Simulation summary

According to r2SCAN+rVV10, Ag2Sn2Te3 (P21/c) has an energy above hull of 103 meV/atom, a cohesive energy of 3.07 eV/atom, a states at Fermi level of 0.05 per eV per atom, an unenhanced Sommerfeld coefficient of 0.84 mJ/(mol K²), a density of 6.85 g/cm³ and a formation energy with spin-orbit coupling of -0.088 eV/atom. At the r²SCAN level, B₅N₄As (I-4, tetragonal) shows a lowest optical phonon at the zone centre (negative if imaginary) of 385.9 cm⁻¹, a mean linear thermal expansion coefficient at 300 K of 3.009 10⁻⁶/K, a thermal expansion coefficient across the c axis at 300 K of 3.097 10⁻⁶/K, a thermal expansion coefficient along the c axis at 300 K of 2.834 10⁻⁶/K, a mean Grüneisen parameter at 300 K of 1.040 and a heat capacity at constant pressure at 300 K of 112.0 J/(mol K).